compound & symmetry & system & functional & result & experimental value \\
\hline
Li2OsTaO6 & R3 & - & r²SCAN & density 7.80 g/cm³; energy above competing phases 29 meV/atom; cohesive energy 5.83 eV/atom & - \\
ScAlN2 & R-3m & - & PBEsol & density 4.261 g/cm³; mean distance to the nearest neighbour 2.111 Å; lattice constant a 3.032 Å; lattice constant c 14.68 Å; mean distance from the Al site to its 6 nearest neighbours 2.085 Å & - \\
CsLuF4 & C2221 & - & r²SCAN & density 6.08 g/cm³; cohesive energy 5.32 eV/atom & - \\
Sc4Zr4Pt7Cu & P-43m & - & PBEsol & density 11.60 g/cm³; states at Fermi level 0.82 per eV per atom & - \\
NiCoF6 & R-3 & - & r²SCAN & density 4.45 g/cm³; cohesive energy 3.88 eV/atom & - \\
FeCoP5S & C2/m & - & r²SCAN & density 4.38 g/cm³; energy above competing phases 35 meV/atom; cohesive energy 4.09 eV/atom & - \\
cubic Li3Sb & - & ε_[110] = +1.6%, uniaxial & PBEsol & density 3.434 g/cm³; mean distance to the nearest neighbour 2.809 Å; shortest distance from Sb to its first shell of neighbours 2.808 Å; longest distance from Sb to its first shell of neighbours 2.829 Å; mean transverse strain -0.282 % & unstrained Li3Sb (β, Fm-3m): density = 3.29 g/cm³ \\
3R-Ta2CS2 & - & - & r2SCAN+D3 & density 9.20 g/cm³; energy above competing phases -35 meV/atom; states at Fermi level 0.27 per eV per atom & - \\
SrMgN2 & P63/mmc & - & r²SCAN & density 4.24 g/cm³; energy above competing phases 343 meV/atom; cohesive energy 3.72 eV/atom & - \\
KNaAl2H8 & R-3 & - & r²SCAN & density 1.19 g/cm³; energy above competing phases 21 meV/atom; cohesive energy 2.54 eV/atom & - \\
YAu2 & I4/mmm & - & PBEsol & density 13.26 g/cm³; mean distance to the nearest neighbour 2.971 Å; lattice constant a 3.681 Å; lattice constant c 8.928 Å; mean distance from the Y site to its 10 nearest neighbours 2.993 Å & a = 3.691, c = 8.959 Å (MoSi2 type) \\
NaVSiO5 & Cc & - & r²SCAN & density 3.38 g/cm³; energy above competing phases 62 meV/atom; cohesive energy 5.71 eV/atom & - \\
HfGeS & P4/nmm & - & PBEsol & density 9.27 g/cm³; states at Fermi level 0.16 per eV per atom & density = 9.09 g/cm³ (tetragonal, X-ray density) \\
K3NiO2(O2) & P-1 & - & r2SCAN+U & density 2.92 g/cm³; states at Fermi level 0.341 per eV per atom & - \\
Cr2S2BrCl & Pmm2 & - & r2SCAN+rVV10 & density 3.72 g/cm³; energy above competing phases 2 meV/atom; cohesive energy 3.92 eV/atom & - \\
W2ReFe2 & R-3m & - & r²SCAN & density 15.55 g/cm³; energy above competing phases 146 meV/atom; cohesive energy 6.42 eV/atom; states at Fermi level 0.49 per eV per atom & - \\
Na2SrAgH5 & I4/mcm & - & r²SCAN & density 3.41 g/cm³; energy above competing phases 17 meV/atom; cohesive energy 2.39 eV/atom & - \\
Ga4AlGeSb4 & I-4 & - & r²SCAN & density 5.18 g/cm³; energy above competing phases 31 meV/atom; cohesive energy 3.06 eV/atom; states at Fermi level 0.27 per eV per atom & - \\
MoO3 & I4mm & - & r2SCAN+D4 & density 3.74 g/cm³; energy above competing phases 122 meV/atom & MoO3 (Pnma): density = 4.696 g/cm³ (299 K) \\
MnTiO4 & C2/m & - & r2SCAN+U & density 3.82 g/cm³; energy above competing phases 43 meV/atom & - \\
NdPtGe & I41md & - & PBE & density 10.12 g/cm³; energy above competing phases 28 meV/atom; states at Fermi level 0.69 per eV per atom & - \\
BaW2P2 & Amm2 & - & PBE & density 7.57 g/cm³; energy above competing phases 34 meV/atom; cohesive energy 5.68 eV/atom; states at Fermi level 0.43 per eV per atom & - \\
NaAcO2 & C2/c & - & r²SCAN & density 6.42 g/cm³; energy above competing phases 36 meV/atom; cohesive energy 5.33 eV/atom & - \\
Cs2SbI5 & P4/mmm & - & r²SCAN & density 3.97 g/cm³; energy above competing phases 41 meV/atom; cohesive energy 2.37 eV/atom & - \\
InTe & P63/mmc & - & r2SCAN+rVV10 & density 5.60 g/cm³; energy above competing phases -40 meV/atom; cohesive energy 3.01 eV/atom & InTe (I4/mcm): density = 6.29 g/cm³ (298 K) \\
Rb3AuSn4 & Pmmn & - & r2SCAN+rVV10 & density 5.03 g/cm³; energy above competing phases -30 meV/atom; cohesive energy 2.90 eV/atom & - \\
TlAgF4 & I4/mcm & - & r²SCAN & density 7.57 g/cm³; cohesive energy 3.14 eV/atom; states at Fermi level 0.13 per eV per atom & - \\
CsHg2Cl5 & C2/m & - & r2SCAN+rVV10 & density 5.03 g/cm³; energy above competing phases 4 meV/atom; cohesive energy 2.36 eV/atom & - \\
LaTeCl & Pnma & - & r2SCAN+rVV10 & density 5.92 g/cm³; energy above competing phases -28 meV/atom; cohesive energy 5.05 eV/atom & - \\
Cs2NbVBr6 & P-3m1 & - & r2SCAN+U & density 4.50 g/cm³; energy above competing phases 45 meV/atom & - \\
CrMoO3 & R3c & - & r2SCAN+U & density 6.00 g/cm³; energy above competing phases 34 meV/atom & - \\
Sr2YbPt2 & P-3m1 & - & r²SCAN & density 8.89 g/cm³; cohesive energy 4.24 eV/atom; states at Fermi level 0.518 per eV per atom & - \\